{"compound": "LaCu4P3", "space_group": "P4/nmm", "method": "isotropic Eliashberg theory in r2SCAN", "Tc from the isotropic Eliashberg equations using r2SCAN with any SOC correction applied [K]": 0.0}
{"compound": "hexagonal Al₃AgCa₃Ge₂", "space_group": "P6̄2m", "method": "isotropic Eliashberg theory in r2SCAN", "Tc from the isotropic Eliashberg equations using r2SCAN with any SOC correction applied [K]": 0.0}